First-principles data

Crystal & Symmetry & Method & Remark & Result \\
\hline
Np$_{3}$AgTl$_{4}$O$_{12}$ & Im$\bar{3}$m & r2SCAN meta-GGA & - & unit cell volume 646.8 Å³; number of atoms in the cell 40 \\
hexagonal SnMn$_{3}$ & P6$_{3}$/mmc & r2SCAN meta-GGA & - & cell volume V (Z = 2) 131.9 Å³ \\
Zr$_{3}$Pb$_{2}$O$_{8}$ & C2/m & DFT (PBEsol) & - & unit cell volume 406.1 Å³; number of formula units Z 2 \\
SnV & I4/mmm & r2SCAN meta-GGA & - & unit cell volume 152.1 Å³; number of atoms in the cell 8; volume per atom 19.01 Å³ \\
Y2Rh5Ga4 & Fmmm & r2SCAN meta-GGA & - & volume of the conventional unit cell 781.4 Å³; number of formula units Z 4 \\
In$_{3}$Pd$_{2}$Rh & P4/mmm & r2SCAN meta-GGA & - & unit cell volume 102.7 Å³; number of formula units Z 1; volume per atom 17.11 Å³ \\
ordered TiIn$_{1.5}$Al$_{1.5}$ & Pmmm & MACE-MPA-0 (machine-learned potential) & - & unit cell volume 146.0 Å³; number of atoms in the cell 8; volume per atom 18.25 Å³ \\
phenacite-type Ge$_{3}$N$_{4}$ & - & DFT (PBEsol) & - & unit-cell volume 173.4 Å³; number of atoms in the cell 14; volume per atom 12.39 Å³ \\
CoY$_{4}$Ge$_{8}$ & Pmm2 & r2SCAN meta-GGA & - & cell volume 263.1 Å³; number of formula units Z 1 \\
C$_{26}$H$_{39}$Cl$_{2}$N$_{2}$O$_{4}$Y & C2 & r2SCAN+rVV10 & - & unit cell volume (Z = 2) 1320 Å³ \\
Be$_{2}$Hg$_{3}$Se$_{4}$Te & Imm2 & HSE06 hybrid DFT & - & cell volume (Z = 2) 493.1 Å³ \\
BiInMnZr$_{6}$ & P$\bar{6}$ & r2SCAN meta-GGA & - & unit cell volume (9 atoms) 197.3 Å³ \\
MgAu$_{2}$Pd$_{3}$ & Cmmm & DFT (PBEsol) & - & conventional cell volume (24 atoms) 373.9 Å³ \\
ZnRb$_{2}$GeSe$_{4}$ & I$\bar{4}$2m & rSCAN & - & unit cell volume 454.1 Å³; number of atoms in the cell 16; volume per atom 28.38 Å³ \\
Cs$_{2}$GeI$_{4}$ & I4/mmm & PET-OMAD-S (machine-learned potential) & - & volume of the unit cell (Z = 2) 632.6 Å³; volume per atom 45.19 Å³ \\
Pb24NiSn7Te32 & R3m & r2SCAN+rVV10 & - & conventional cell volume (hexagonal axes) 6467 Å³; number of atoms in the cell 192 \\
ordered Si$_{0.3}$Ge$_{0.7}$ & Cm & PET-MAD-S 1.6 (machine-learned potential) & - & unit cell volume 439.8 Å³; number of atoms in the cell 20; volume per atom 21.99 Å³ \\
TiCu$_{2}$Ag$_{2}$Te$_{4}$ & I$\bar{4}$2m & HSE06 hybrid DFT & - & cell volume 487.9 Å³; number of formula units Z 2 \\
ZnLiSH & R$\bar{3}$m & optB88-vdW & - & cell volume (hexagonal axes) 352.7 Å³; number of atoms in the cell 24; volume per atom 14.70 Å³ \\
Ga$_{2}$Al$_{4}$In$_{2}$As$_{5}$N$_{3}$ & Pm & PET-MAD-S 1.6 (machine-learned potential) & - & unit cell volume 298.6 Å³; number of formula units Z 1 \\
MgCdZn4O6 & P3m1 & DFT (PBEsol) & - & unit cell volume 150.0 Å³; number of formula units Z 1 \\
PdSb & F$\bar{4}$3m & RPBE & - & unit cell volume 223.9 Å³; number of atoms in the cell 8 \\
K$_{2}$RbCsI$_{4}$ & P2/m & HSE06 hybrid DFT & - & unit-cell volume 403.8 Å³; number of formula units Z 1 \\
CoBr$_{2}$ & P$\bar{3}$m1 & r2SCAN meta-GGA & - & unit cell volume 77.82 Å³; number of atoms in the cell 3 \\
CsH$_{2}$As & Amm2 & DFT-LDA & - & unit cell volume (Z = 2) 162.9 Å³ \\
ZnCd$_{4}$O$_{5}$ & I4 & r2SCAN meta-GGA & - & cell volume 248.2 Å³; number of formula units Z 2 \\
Nb$_{3}$Ti$_{4}$ & P2$_{1}$/m & r2SCAN meta-GGA & - & cell volume V 247.1 Å³; number of formula units Z 2 \\
Cu$_{2}$SiTe$_{2}$Se & Cc & r2SCAN+rVV10 & - & unit cell volume 570.5 Å³; number of atoms in the cell 24; volume per atom 23.77 Å³ \\
ZrBa$_{2}$GeO$_{6}$ & P4/mmm & AM05 & - & conventional cell volume (10 atoms) 133.6 Å³; volume per atom 13.36 Å³ \\
Mg3Au4Zn & Im-3m & r2SCAN meta-GGA & - & volume of the unit cell 271.4 Å³; number of formula units Z 2; volume per atom 16.96 Å³ \\
C54 Al$_{2}$Ru & - & rev-vdW-DF2 & - & volume of the conventional unit cell 335.1 Å³; number of formula units Z 8 \\
ZnSr$_{2}$O$_{3}$ & Imm2 & SevenNet-l3i5+D3(BJ) (machine-learned potential) & doubtful & unit cell volume (Z = 2) 178.5 Å³; volume per atom 14.87 Å³ \\